At the DFT-PBEsol level, LaYO2 (No. 166) shows a wavenumber of the lowest-lying optical phonon at the Brillouin zone centre (negative if imaginary) of 93.80 cm-1.